[r2SCAN] copper(III) fluoride (CuF3) (Im-3), T/K = 300: monoisotopic lattice thermal conductivity = 8.0 W/(m·K), volumetric heat capacity at constant volume = 2.91 MJ/(m³ K), heat-capacity-weighted anharmonic phonon linewidth as a percentage of frequency = 1.7, cubic-to-harmonic force ratio in percent at classical thermal displacements = 19
[r2SCAN] Ge3Sb4O12 (I-43d), T/K = 600: monoisotopic lattice thermal conductivity = 1.6 W/(m·K), polycrystalline lattice thermal conductivity (100 nm grain size) = 1.2 W/(m·K), lattice component of thermal diffusivity = 0.58 mm²/s, volumetric heat capacity at constant volume = 2.47 MJ/(m³ K), heat-capacity-weighted anharmonic phonon linewidth as a percentage of frequency = 5.4